InNH2 [R3m] by PBEsol on HSE06 bands with spin–orbit coupling => electron mobility μ_e in the c direction at 300 K 121.9 cm²/Vs